formula & symmetry & case & theory & result \\
\hline
Fm-3m CaF2(110) on P2/c GdTaO4(001) & - & - & r2SCAN+rVV10 & W_sep 1.05 J/m^2; shortest distance across the interface 2.22 Å; interface dipole barrier -1.88 eV \\
Gd₂Cu(SeO₃)₄ & P2₁/c, No. 14 & - & r2SCAN & on-site magnetic moment m_Gd 6.90 μ_B; on-site magnetic moment m_Cu -0.67 μ_B \\
YNbSn & P4/nmm, No. 129 & - & rev-vdW-DF2 & ΔEf -0.48 eV atom⁻¹ \\
L21 Ru₂TiSi & - & (111) slab, terminated by a half layer of Ti, with Ru beneath & r2SCAN & γ_surf 3.20 J/m^2 \\
BaMg₂ & Fd3̄m, No. 227 & - & r2SCAN & average net Bader charge per Ba atom 0.94 e; average net Bader charge per Mg atom -0.47 e \\
Hf₄Au₂CN & P3̄m1, No. 164 & - & r2SCAN & avg. Bader vol. (Hf) 13.0 Å3; avg. Bader vol. (Au) 25.4 Å3; avg. Bader vol. (C) 13.9 Å3; avg. Bader vol. (N) 12.2 Å3 \\
BiMn₃(BO₃)₄ & C2, No. 5 & at 600 K & r2SCAN+U & median mean free path of heat carriers 4.7 nm; median vg of heat-carrying phonons 2.6 km s⁻¹; thermal-conductivity-weighted median phonon lifetime 2.5 ps \\
TlCuMnCl₆ & C2, No. 5 & - & r2SCAN+U+rVV10 & Nv at 300 K 5e+19 cm⁻³; ΔE to next VB (same spin) 0.37 eV; energy separation between the spin-up and spin-down valence-band maxima 0.22 eV \\